Computed values

compound & space group & theory & result \\
\hline
Sb2As & P-3m1, No. 164 & DFT-r2SCAN & unit-cell volume 170.0 Å³; number of formula units Z 2 \\
Li2Ag4Ca3Mg3F18 & P4/mbm, No. 127 & r²SCAN+rVV10 & unit cell volume 713.4 Å³; number of formula units Z 2; volume per atom 11.89 Å³ \\
Hf2Co7 & C2/m, No. 12 & DFT-PBEsol & cell volume (Z = 2) 221.0 Å³; volume per atom 12.28 Å³ \\
Ba2La2Ag2SeS5 & Cm & DFT-PBEsol & volume of the conventional unit cell (24 atoms) 622.3 Å³ \\
GaAl3P3Sb & Cm & MS-B86bl & unit-cell volume 366.8 Å³; number of formula units Z 2 \\
Hg3ZnS4 & P-43m, No. 215 & r²SCAN+rVV10 & unit cell volume 190.8 Å³; number of formula units Z 1; volume per atom 23.85 Å³ \\
Ba4Ca2NdAgHf8O24 & P1, No. 1 & DFT-r2SCAN & unit cell volume (Z = 1) 551.2 Å³ \\
Nb2MoO8 & C2/m, No. 12 & DFT-r2SCAN & cell volume 304.0 Å³; number of atoms in the cell 22 \\
Pd2AsTe & P2_1/c, No. 14 & DFT-r2SCAN & unit cell volume 315.4 Å³; number of atoms in the cell 16; volume per atom 19.71 Å³ \\
Sn3PbF12 & P4/mmm, No. 123 & DFT-HSE06 & unit cell volume 349.3 Å³; number of atoms in the cell 16 \\
Ca3In2O6 & I4/mmm, No. 139 & DFT-r2SCAN & volume of the unit cell 320.6 Å³; number of atoms in the cell 22; volume per atom 14.57 Å³ \\
HfZrTi2O8 & Pm & PET-OMat-S (machine-learned potential) & cell volume V 227.6 Å³; number of formula units Z 1 \\